First-principles data

PuNpLi2Br8 (P-1) by r²SCAN+rVV10 => valence band effective density of states Nv at room temperature 3.1e+20 cm^-3, splitting between the top valence band and the next same-spin band 0.05 eV, ΔE to VB top of opposite spin 1.74 eV
Na2HfSe3 (C2/m) by r²SCAN => volume per atom 23.7 Å³ per atom
ErCsSiS4 (P212121), (011) surface, outermost layer S (out of 3 S), subsurface a half layer of Er, S, Si, 2 S (out of 3 S) and Cs, from the bulk band edges by r²SCAN+rVV10 (remark: 4f levels left out) => surface EA 2.74 eV
Zn4Cu3Ir (Pmma) by r²SCAN => avg. Bader charge (Ir) -1.02 e, avg. Bader charge (Cu) -0.06 e, avg. Bader charge (Zn) 0.30 e
Rh4ScY3 (P4/mmm) by r²SCAN => imaginary part of the interband dielectric function at 0.5 eV 78, imaginary part of the interband dielectric function at 0.75 eV 42, imaginary part of the interband dielectric function at 1 eV 32, imaginary part of the interband dielectric function at 1.25 eV 20, imaginary part of the interband dielectric function at 1.5 eV 14, imaginary part of the interband dielectric function at 2 eV 9.0
CoHC5O4 (C2/m) by HSE => computed band-gap energy 2.92 eV
IrSiS (P21/c) by r²SCAN => average frequency weighted by the Ir partial VDOS 156 cm^-1, average frequency weighted by the Si partial VDOS 381 cm^-1, average frequency weighted by the S partial VDOS 314 cm^-1
CoHf3Y3Te2 (P-62m) by r²SCAN => avg. Im ε_inter for λ from 800 to 2500 nm 27
silica (I-42d) by r²SCAN => magnetic moment per atom 0.00 μB/atom
BaCu2Ge3O9·H2O (Cmcm) by r²SCAN => E_hull 0.0 meV per atom, crystal binding energy relative to isolated atoms 4.70 eV/atom, volumetric mass density 5.10 g/cm³
pyrochlore gadolinium pyrogermanate, calculated at 600 K by r²SCAN => frequency below which phonons contribute 50% of κL 64 cm^-1, frequency below which phonons contribute 90% of κL 253 cm^-1
AlPd6Hf (P4/mmm) by r²SCAN => computed band-gap energy 0.00 eV
BiPbPd2 (Cm), (001) surface by BEEF-vdW, on RPBE's structures => E_ads(O) from BEEF-vdW 1.38 eV, ΔE_OOH* (BEEF-vdW) 3.63 eV, ΔΔE_ads(O − OOH) from DFT with BEEF-vdW -2.25 eV
Y5ZrN6 (C2/m) by r²SCAN => volume per atom 14.1 Å³ per atom
Ga2MnSeS3 (P1), calculated at 600 K by r²SCAN => lattice thermal conductivity (κl) along [100] 3.6 W/(m·K), κ_lat (b axis) 3.7 W/(m·K), lattice thermal conductivity along [001] 4.8 W/(m·K)
MoHfN (P4/nmm), Se_N defect, 1 out of 8 by GGA-PBEsol => density of states N(E) averaged over approximately EF ± 0.4 eV 0.394 states/eV per atom